TlLuSSe in P-6m2 by MS-PBEl -> volume of the unit cell 214.6 Å³, number of atoms in the cell 8
Pd2Cu2In in C2/m by PET-MAD-S 1.6 (machine-learned potential) -> volume of the unit cell 146.5 Å³, number of atoms in the cell 10, volume per atom 14.65 Å³